According to r2SCAN meta-GGA, LaAg2SnSi (No. 107) has a V_zz at the Sn nucleus of 6.60 ×10²¹ V/m², an asymmetry parameter η of the Sn EFG tensor of 0.00, a V_zz at the Si nucleus of 2.49 ×10²¹ V/m² and an asymmetry parameter η of the Si EFG tensor of 0.00.